* hexagonal AgAuAl2O4 (No. 187), superlattice with 1/1 periodicity: r2SCAN meta-GGA orientation-averaged phonon thermal conductivity at 300 K 36.47 W/mK, κL (⊥ c, 300 K) 42.13 W/mK, κL,c(300 K) 25.14 W/mK, mean phonon thermal conductivity κph at 300 K, excluding phonon-isotope scattering 36.71 W/mK
* Cd4SSe3 (P-43m): PET-OMAD-S (machine-learned potential) orientation-averaged phonon thermal conductivity at 300 K 7.477 W/mK, mean phonon thermal conductivity κph at 300 K, excluding phonon-isotope scattering 7.703 W/mK